compound  symmetry  method  result
Y3AsO6  Cmc21  r2SCAN  computed smallest direct band-gap energy E_g,dir 3.47 eV
UTa₂OS₆Cl₆  P-1, #2  HSE06  computed smallest direct band-gap energy E_g,dir 2.89 eV
Ti₂Pd₂GaBi  I-42d, #122  HSE06  computed smallest direct band-gap energy E_g,dir 0.69 eV; computed electronic band gap E_g with SOC included 0.67 eV; computed minimum direct band gap with spin-orbit coupling 0.67 eV
C₅H₉ClN₆O₂  P2₁, #4  HSE06  computed smallest direct band-gap energy E_g,dir 3.85 eV; computed electronic band gap E_g with SOC included 3.79 eV
BeAl₂S₄  I-42m, #121  HSE06  computed smallest direct band-gap energy E_g,dir 4.00 eV; computed electronic band gap E_g with SOC included 3.98 eV
vanadium dioxide  Pca2₁, #29  HSE06  computed smallest direct band-gap energy E_g,dir 2.14 eV
UHBr6  P-1  HSE06  computed smallest direct band-gap energy E_g,dir 2.77 eV
TlPdF₄  C2/c, #15  HSE06  computed smallest direct band-gap energy E_g,dir 1.86 eV
AgVWO₆  P-31c, #163  HSE06  computed smallest direct band-gap energy E_g,dir 1.69 eV; computed electronic band gap E_g with SOC included 1.48 eV; computed minimum direct band gap with spin-orbit coupling 1.66 eV
CaCTeO₅  Pbca, #61  HSE06  computed smallest direct band-gap energy E_g,dir 5.48 eV; computed electronic band gap E_g with SOC included 5.44 eV; computed minimum direct band gap with spin-orbit coupling 5.44 eV
SrCuN  P4₂/mmc, #131  HSE06  computed smallest direct band-gap energy E_g,dir 0.62 eV; computed electronic band gap E_g with SOC included 0.62 eV; computed minimum direct band gap with spin-orbit coupling 0.62 eV
C19H17Cl2PPd  P-1  HSE06  computed smallest direct band-gap energy E_g,dir 3.52 eV; computed electronic band gap E_g with SOC included 3.43 eV
α-gadolinium sesquisulfide  -  r2SCAN  computed smallest direct band-gap energy E_g,dir 1.11 eV
RuIn₃  P4₂/mnm, #136  HSE06  computed smallest direct band-gap energy E_g,dir 1.08 eV; computed electronic band gap E_g with SOC included 0.56 eV
C4H2Ag2O4  P21/c  HSE06  computed smallest direct band-gap energy E_g,dir 3.12 eV; computed electronic band gap E_g with SOC included 3.03 eV
K₂Rh₂USe₆  C2/m, #12  HSE06  computed smallest direct band-gap energy E_g,dir 1.70 eV
C₂H₁₆N₂Na₄O₁₆P₄Zn  P-1, #2  HSE06  computed smallest direct band-gap energy E_g,dir 6.75 eV; computed electronic band gap E_g with SOC included 6.65 eV
ScCr(BO₃)₂  R-3, #148  HSE06  computed smallest direct band-gap energy E_g,dir 4.80 eV; calculated density 3.83 g/cc; E_hull (compound itself excluded from the hull) 2 meV atom⁻¹
β-zinc pyrophosphate  -  HSE06  computed smallest direct band-gap energy E_g,dir 6.53 eV; computed electronic band gap E_g with SOC included 5.94 eV
CdIn₂Br₄  Pbam, #55  HSE06  computed smallest direct band-gap energy E_g,dir 2.51 eV; computed electronic band gap E_g with SOC included 2.48 eV
ordered TiMnIrGe₀.₅Si₀.₅  P-4m2, #115  r2SCAN  computed smallest direct band-gap energy E_g,dir 0.49 eV; computed electronic band gap E_g with SOC included 0.46 eV
Ba₂Co₃N₂  Cmce, #64  HSE06  computed smallest direct band-gap energy E_g,dir 0.17 eV
barium orthogermanate  Pna2₁, #33  HSE06  computed smallest direct band-gap energy E_g,dir 5.83 eV; computed electronic band gap E_g with SOC included 5.83 eV
orthorhombic LaYO3  Pnma  HSE06  computed smallest direct band-gap energy E_g,dir 6.36 eV; calculated density 6.04 g/cc; E_hull (compound itself excluded from the hull) 31 meV atom⁻¹